amorphous HfAl2O5, Mo on Al's site, mean over sites | HSE06 (remark: this method failed its lab check; a learned potential made the glass) | effective correlation energy U for charge state +2: 0.95 eV | effective correlation energy U for charge state +1: 0.86 eV | effective correlation energy U for charge state 0: 0.94 eV
La2MgPd4Si3 (space group P-4m2) | r²SCAN | volume-normalized absorption cross section of a small nanosphere in water (400–700 nm): 25 μm²/μm³ | volume-normalized absorption cross section of a small nanosphere in water (700–1350 nm): 7.5 μm²/μm³
LN-type zinc metatitanate, -4.5% uniaxial strain along [0001] | r2SCAN+D3(BJ)-ATM | static dielectric constant κ: 38.8 [expt.: unstrained ZnTiO3 (ilmenite, R-3): static permittivity = 19 (ceramic, microwave, 10 GHz)]
film of orthorhombic SrSi<sub>6</sub>N<sub>8</sub>(010) on orthorhombic ZnSiN<sub>2</sub>(010) | r2SCAN+rVV10 | separation work: 2.56 J m⁻² | shortest distance across the interface: 1.69 Å | interface dipole Δ: 0.0227 eV
Ag15HgCd8Ge7BSe32 (space group P1) | HSEsol | volumetric mass density: 5.88 g/cm³ | energy relative to competing phases: 33 meV/atom
monoclinic BaMn(PO<sub>4</sub>)<sub>2</sub> (space group C2/m) | r2SCAN with spin–orbit coupling | magnetocrystalline anisotropy energy per unit volume: 0.046 MJ/m³ | magnetocrystalline energy: 0.045 meV per magnetic atom
12R-lead diiodide | r2SCAN+rVV10 | electron effective mass in the ab plane: 0.28 m₀ | c-axis electron effective mass: 2.2 m₀
YScN2 (space group Pmmn), +1.5% biaxial strain in the (001) plane | GGA-PBEsol (remark: doubtful: two programs disagree under PBEsol) | frequency of the lowest Γ-point optical mode (negative values denote imaginary frequencies): -46.05 cm-1
orthorhombic MgBO<sub>2</sub>F (space group Pca2<sub>1</sub>) | HSE06 | calculated minimum vertical gap between the valence and conduction bands: 7.87 eV
Ti4Nb2Mo (space group P-1) | r²SCAN | elastic tensor component C<sub>24</sub>: -0.7 GPa | elastic tensor component C<sub>25</sub>: -0.9 GPa | elastic tensor component C<sub>26</sub>: 13.5 GPa | elastic tensor component C<sub>34</sub>: -5.0 GPa | elastic tensor component C<sub>35</sub>: -0.3 GPa | elastic tensor component C<sub>36</sub>: -2.4 GPa
monoclinic Hf<sub>8</sub>VMo (space group P2/m), 1 + 1 superlattice | MACE-MPA-0 (machine-learned potential) | Voigt–Reuss–Hill shear modulus: 35.79 GPa | E<sub>VRH</sub>: 97.13 GPa | VRH Poisson's ratio: 0.357 | longitudinal sound velocity v<sub>l</sub> (polycrystalline): 3.564 km/s | polycrystalline transverse sound velocity: 1.681 km/s | Debye temperature (elastic): 205.3 K
wurtzite aluminium nitride, complex formed by substitutional Ge on the Al site and substitutional Ti on the Al site (GeAl–TiAl) | r²SCAN | pair binding energy for (Ge<sub>Al</sub>–Ti<sub>Al</sub>)<sup>••</sup> formed from Ge<sub>Al</sub><sup>•</sup> + Ti<sub>Al</sub><sup>•</sup> (energy cost of separating the pair): -0.56 eV | pair binding energy for (Ge<sub>Al</sub>–Ti<sub>Al</sub>)<sup>•</sup> formed from Ge<sub>Al</sub><sup>•</sup> + Ti<sub>Al</sub><sup>×</sup> (energy cost of separating the pair): 0.11 eV | pair binding energy for (Ge<sub>Al</sub>–Ti<sub>Al</sub>)′ formed from Ge<sub>Al</sub>′ + Ti<sub>Al</sub><sup>×</sup> (energy cost of separating the pair): 0.87 eV | pair binding energy for (Ge<sub>Al</sub>–Ti<sub>Al</sub>)′′ formed from Ge<sub>Al</sub>′ + Ti<sub>Al</sub>′ (energy cost of separating the pair): 0.46 eV
cubic Ti<sub>2</sub>MoAu (space group Fm-3m) | r²SCAN | mean magnitude of the group velocity on the Fermi surface: 3.152 10⁵ m/s | direction-averaged Drude plasma frequency: 4.513 eV | ρ × λ (directional average): 8.846 10⁻¹⁶ Ω m²
triclinic C<sub>10</sub>H<sub>12</sub>IN<sub>3</sub> (space group P-1) | r2SCAN+rVV10 | formation energy relative to the convex hull: 257 meV/atom | cohesive energy of the solid: 4.65 eV atom⁻¹ | volumetric mass density: 1.82 g/cm³ | formation energy with SOC: 0.005 eV atom⁻¹
rhombohedral chromium(III) bromide | rVV10 | formation energy per atom: -0.78 eV atom⁻¹ [expt.: formation enthalpy = -432.6 kJ/mol (298.15 K)]
NaOsO3 (space group Pnma) | RPBE | G (polycrystalline average): 87.3 GPa | Young's modulus (isotropic average): 218 GPa | ν<sub>iso</sub>: 0.249 | C<sub>11</sub>: 254 GPa | C<sub>12</sub>: 67.6 GPa | C<sub>13</sub>: 122 GPa